Calculated properties

[HSE06+BSE] scheelite-type HfGeO4, [110]–[001] shear strain: +4.5%: exciton binding energy (lowest direct state) = 0.456 eV, spectral position of the lowest-energy bright exciton = 5.897 eV, index of refraction at 589 nm (excitons included) = 2.107
[r²SCAN] Sc3Cr2Mn7 (C2, #5): E_f = 0.0 eV per atom